r2SCAN predicts that ZnAc2HfO6 (I4/m, tetragonal) has a net magnetic moment per f.u. of 0.00 Bohr magnetons.
r2SCAN predicts that Co4NiAl3 (R3m, rhombohedral) (remark: another spin order may be lower) has a total spin moment per formula unit of 6.71 μB.
r2SCAN predicts that LaMnNbO6 (P312) (remark: another spin order may be lower) has a magnetic moment of 3.00 μB per formula unit.
r2SCAN+D4 gives VOBr2 (Imm2, orthorhombic) a total magnetic moment of 0.00 μB/formula unit.
r2SCAN predicts that La2RhSi (Amm2, orthorhombic) has a net moment of 0.00 μB/formula unit.
r2SCAN+rVV10 gives MnNbO4 (Cmmm, orthorhombic) (remark: not the ground state) a total spin moment of 4.00 μB per formula unit.
r2SCAN gives Hf2TiN2 (R3m, rhombohedral) a net magnetic moment per f.u. of 0.00 Bohr magnetons.
r2SCAN gives Ni3Pd3Si2B (P-62m) a total spin moment per formula unit of 0.00 μB.
LDA predicts that Mg2Fe3Ga (R-3m) (remark: another spin order may be lower) has a total magnetic moment of 5.99 μB/formula unit.
r2SCAN+rVV10 gives WOF3 (Immm, orthorhombic) a magnetic moment of 0.7 μB per formula unit.
r2SCAN predicts that MnFe3Al4 (I4/mmm) has a magnetic moment per formula unit of 5.72 μB.
PBEsol+SOC predicts that La2FeRhO6 (R-3, rhombohedral) (remark: other calculations of this phase find no net moment) has a magnetic moment of 4.99 μB per formula unit.
r2SCAN predicts that CsRb2In6 (P4/mmm, tetragonal) has a magnetic moment of 0.00 μB per formula unit.
r2SCAN+rVV10 gives NaIn5Te6 (P-3m1, trigonal) a total spin moment of 0.00 μB/formula unit.
r2SCAN+rVV10 predicts that InTa2S4 (P3m1, trigonal) has a net moment per formula unit of 0.00 μB.
r2SCAN+rVV10 predicts that HfVS4 (P2/m) has a total magnetic moment per formula unit of 1.02 μB.